DFT results

We ran r²SCAN+rVV10 on orthorhombic F3 Na1 V1 (Fddd, orthorhombic) and found that its ρ is 3.17 g/cc and its cohesive energy is 4.74 eV atom⁻¹. We ran r2SCAN meta-GGA on hexagonal Be1 Mn1 Pt1 (P-62m, hexagonal) and found that its ρ is 11.23 g/cc, its E_hull (compound itself excluded from the hull) is 38 meV atom⁻¹, its cohesive energy is 4.83 eV atom⁻¹ and its density of states at the Fermi energy is 0.35 per eV per atom.